Calculated properties

At the r2SCAN level, Ca2 Sn1 Sr1 Te4 (I4/mmm, no. 139) shows a cell volume of 543.4 Å³ and a number of atoms in the cell of 16.
At the PET-OMat-S (machine-learned potential) level, Ge1 N4 Si1 Zn2 (Pc, no. 7) shows a unit cell volume of 178.3 Å³ and a number of formula units Z of 2.
According to PET-OMat-S (machine-learned potential), Ba2 P1 Pd4 Si3 (P4mm, no. 99) has a cell volume V of 202.1 Å³ and a number of formula units Z of 1.
At the r2SCAN+rVV10 level, Cu1 Si1 Y2 (Amm2, no. 38) shows a unit-cell volume of 176.2 Å³, a number of formula units Z of 2 and a volume per atom of 22.02 Å³.